{"formula": "Ti3Mn2Fe", "sg": "P4/mmm", "xc": "r2SCAN meta-GGA", "energy above hull [meV/atom]": 5, "cohesive energy [eV/atom]": 4.35, "states at Fermi level [per eV per atom]": 0.71, "unenhanced Sommerfeld coefficient [mJ/(mol K²)]": 10.02, "density [g/cm³]": 6.31}
{"formula": "Ti9O2N4", "sg": "P-3c1", "xc": "r2SCAN meta-GGA", "energy above hull [meV/atom]": 42, "cohesive energy [eV/atom]": 6.31, "states at Fermi level [per eV per atom]": 0.42, "unenhanced Sommerfeld coefficient [mJ/(mol K²)]": 14.8, "density [g/cm³]": 5.17}
{"formula": "Gd2Co3Ge5", "sg": "C2/c", "xc": "r2SCAN meta-GGA", "energy above hull [meV/atom]": 0.0, "cohesive energy [eV/atom]": 4.68, "states at Fermi level [per eV per atom]": 0.32, "unenhanced Sommerfeld coefficient [mJ/(mol K²)]": 7.5, "density [g/cm³]": 8.72}
{"formula": "ordered CaPt2Ga1.5Al0.5", "sg": "P-4m2", "xc": "r2SCAN meta-GGA", "energy above hull [meV/atom]": 0.0, "cohesive energy [eV/atom]": 4.90, "states at Fermi level [per eV per atom]": 0.41, "unenhanced Sommerfeld coefficient [mJ/(mol K²)]": 4.85, "density [g/cm³]": 9.85, "formation energy with spin-orbit coupling [eV/atom]": -0.976}
{"formula": "Ti6RuBi2", "sg": "P-62m", "xc": "r2SCAN meta-GGA", "energy above hull [meV/atom]": 116, "cohesive energy [eV/atom]": 4.57, "states at Fermi level [per eV per atom]": 0.71, "unenhanced Sommerfeld coefficient [mJ/(mol K²)]": 14.94, "density [g/cm³]": 7.92, "formation energy with spin-orbit coupling [eV/atom]": -0.219}
{"formula": "MnRh3Ge2", "sg": "P63/mmc", "xc": "r2SCAN meta-GGA", "energy above hull [meV/atom]": 84, "cohesive energy [eV/atom]": 5.04, "states at Fermi level [per eV per atom]": 0.42, "unenhanced Sommerfeld coefficient [mJ/(mol K²)]": 5.88, "density [g/cm³]": 9.69}
{"formula": "Y2Sc2Sn2O", "sg": "I4/mmm", "xc": "r2SCAN meta-GGA", "energy above hull [meV/atom]": 8, "cohesive energy [eV/atom]": 5.21, "states at Fermi level [per eV per atom]": 0.51, "unenhanced Sommerfeld coefficient [mJ/(mol K²)]": 8.33, "density [g/cm³]": 5.58, "formation energy with spin-orbit coupling [eV/atom]": -1.551}
{"formula": "TiTaAuC", "sg": "R3m", "xc": "r2SCAN meta-GGA", "energy above hull [meV/atom]": 101, "cohesive energy [eV/atom]": 6.54, "states at Fermi level [per eV per atom]": 0.25, "unenhanced Sommerfeld coefficient [mJ/(mol K²)]": 2.36, "density [g/cm³]": 12.69, "formation energy with spin-orbit coupling [eV/atom]": -0.629}
{"formula": "LaRh2GeP", "sg": "P4/nmm", "xc": "r2SCAN meta-GGA", "energy above hull [meV/atom]": 22, "cohesive energy [eV/atom]": 5.50, "states at Fermi level [per eV per atom]": 0.56, "unenhanced Sommerfeld coefficient [mJ/(mol K²)]": 6.60, "density [g/cm³]": 8.47}
{"formula": "Mg14MnGa", "sg": "Amm2", "xc": "r2SCAN meta-GGA", "energy above hull [meV/atom]": 45, "cohesive energy [eV/atom]": 1.87, "states at Fermi level [per eV per atom]": 0.38, "unenhanced Sommerfeld coefficient [mJ/(mol K²)]": 14.4, "density [g/cm³]": 2.25}
{"formula": "CrCo2Ni5", "sg": "Pbam", "xc": "r2SCAN meta-GGA", "energy above hull [meV/atom]": 92, "cohesive energy [eV/atom]": 4.45, "states at Fermi level [per eV per atom]": 1.10, "unenhanced Sommerfeld coefficient [mJ/(mol K²)]": 20.72, "density [g/cm³]": 8.82}
{"formula": "TiPd4Cu5", "sg": "P-1", "xc": "r2SCAN meta-GGA", "energy above hull [meV/atom]": 52, "cohesive energy [eV/atom]": 4.31, "states at Fermi level [per eV per atom]": 0.41, "unenhanced Sommerfeld coefficient [mJ/(mol K²)]": 9.7, "density [g/cm³]": 9.89}
{"formula": "Ag6CrSiO8", "sg": "I41/amd", "xc": "r2SCAN meta-GGA", "energy above hull [meV/atom]": 0.0, "cohesive energy [eV/atom]": 4.15, "states at Fermi level [per eV per atom]": 0.04, "unenhanced Sommerfeld coefficient [mJ/(mol K²)]": 1.4, "density [g/cm³]": 6.45}
{"formula": "LaNiN3", "sg": "Cmmm", "xc": "r2SCAN meta-GGA", "energy above hull [meV/atom]": 36, "cohesive energy [eV/atom]": 5.19, "states at Fermi level [per eV per atom]": 0.12, "unenhanced Sommerfeld coefficient [mJ/(mol K²)]": 1.40, "density [g/cm³]": 6.08}
{"formula": "Ti4SiPN2", "sg": "P-6m2", "xc": "r2SCAN meta-GGA", "energy above hull [meV/atom]": 81, "cohesive energy [eV/atom]": 5.96, "states at Fermi level [per eV per atom]": 0.35, "unenhanced Sommerfeld coefficient [mJ/(mol K²)]": 6.48, "density [g/cm³]": 4.72}
{"formula": "Ni9PdAl2", "sg": "P4/mmm", "xc": "r2SCAN meta-GGA", "energy above hull [meV/atom]": 64, "cohesive energy [eV/atom]": 4.68, "states at Fermi level [per eV per atom]": 0.74, "unenhanced Sommerfeld coefficient [mJ/(mol K²)]": 20.9, "density [g/cm³]": 8.49}